PBEsol+U gives rhombohedral manganese(II) oxide (MnO) in No. 166 a net moment per formula unit of 0.00 μB.